Calculated properties

Q: What does PET-OMat-S (machine-learned potential) give for In2MgN4Sn (I-42m)?
A: The volume of the unit cell is 243.5 Å³ and the number of atoms in the cell is 16.

Q: What does HSE06 give for InNa5S4 (P21/m)?
A: The volume of the unit cell (20 atoms) is 470.0 Å³ and the volume per atom is 23.50 Å³.

Q: What does HSE06 give for defect chalcopyrite cadmium indium telluride (I-4)?
A: The volume of the unit cell (Z = 2) is 509.9 Å³.

Q: What does PET-OMat-S (machine-learned potential) give for B6Mg2Mo (P6/mmm)?
A: The volume of the unit cell (Z = 1) is 83.32 Å³ and the volume per atom is 9.258 Å³.

Q: What does r2SCAN give for Li4Mo4N7 (R3m)?
A: The volume of the unit cell (hexagonal axes) is 461.7 Å³ and the number of formula units Z is 3.

Task: estimate the SevenNet-0 (machine-learned potential) result for Cd3Cs2MgNa2Sb4 (Cm).
Answer: volume of the unit cell 842.0 Å³, number of atoms in the cell 24 and volume per atom 35.08 Å³

Q: What does optB88-vdW give for Rb2CdZnF6 (Fm-3m)?
A: The volume of the unit cell is 636.1 Å³ and the number of formula units Z is 4.

Q: What does r2SCAN give for O12TaY6 (R-3)?
A: The volume of the unit cell (hexagonal axes, 57 atoms) is 771.8 Å³ and the volume per atom is 13.54 Å³.

Task: estimate the r2SCAN+D4 result for CaO (F-43m).
Answer: volume of the unit cell 140.7 Å³, number of formula units Z 4 and volume per atom 17.59 Å³

Q: What does r2SCAN+rVV10 give for Ca2Mg2As2O (I4/mmm)?
A: The volume of the unit cell is 262.9 Å³, the number of formula units Z is 2 and the volume per atom is 18.78 Å³.

Task: estimate the r2SCAN result for BaFeTe3 (P-1).
Answer: volume of the unit cell (Z = 16) 2775 Å³

Q: What does r2SCAN+rVV10 give for K2AuGa (P4/nmm)?
A: The volume of the unit cell is 283.2 Å³ and the number of formula units Z is 2.

Q: What does PBEsol give for TmLu3Al8 (R3m)?
A: The volume of the unit cell (hexagonal axes) is 681.1 Å³ and the number of atoms in the cell is 36.

Task: estimate the MACE-MPA-0 (machine-learned potential) result for Hf2Ta3O10 (C2/m).
Answer: volume of the unit cell (Z = 2) 318.3 Å³

Task: estimate the r2SCAN result for Br4Cu3In3Se4 (P-4).
Answer: volume of the unit cell 388.8 Å³ and number of atoms in the cell 14

Q: What does PET-MAD-S 1.6 (machine-learned potential) give for BaBiHgK (F-43m)?
A: The volume of the unit cell (Z = 4) is 602.8 Å³.